compound, space group, functional, index of refraction at 589 nm for light polarized perpendicular to the c-axis, refractive index n_c at 589 nm
tetragonal Rb₂MgI₂Cl₂, I4/mmm, r2SCAN shifted to the HSE06 gap + spin-orbit coupling, 1.80, 1.85
rhombohedral TlAtBr₂, R3̄m, r2SCAN+rVV10 shifted to the HSE06 gap, 1.92, 2.74
Gd2O2(CN2), P63/mmc, r2SCAN shifted to the HSE06 gap, 1.91, 2.25
rhombohedral Rb₆SrBr₈, R3̄, r2SCAN+rVV10 shifted to the HSE06 gap, 1.66, 1.67